Simulation summary

Q: What does r²SCAN with HSE06 band edges give for N<sub>O</sub> in Hf<sub>3</sub>GeO<sub>8</sub> in P-43m (site 4e at 0.2 0.2 0.2) (remark: further charges may be stable)?
A: The unpaired-spin count for q = +3 is 0.00, the unpaired-spin count for q = +2 is 1, the unpaired-spin count for q = +1 is 0.00 and the unpaired-spin count for q = -1 is 0.00.

Q: What does r2SCAN give for Ti<sub>4</sub>Co<sub>3</sub>IrSb<sub>4</sub> (titanium cobalt iridium antimonide) in P-43m (remark: doubtful: two programs disagree under PBEsol)?
A: The n at 589 nm is 6.691 and the extinction coefficient k at 589 nm is 2.562.

Q: What does r2SCAN give for NaMgAlCl6 in P-31c?
A: The energy separation ΔE to the next valence band is 0.00 eV.

Task: estimate the PBEsol result for BaB<sub>2</sub>PbO<sub>6</sub> in R-3.
Answer: ΔH<sub>f</sub> -2.19 eV atom⁻¹